[r²SCAN+U+rVV10] K3Cr2Cl9 in P63/m: formation energy = -1.81 eV/atom [experiment: K3Cr2Cl9 (phase not stated): formation enthalpy = -568 kcal/mol, or -1.759 eV/atom]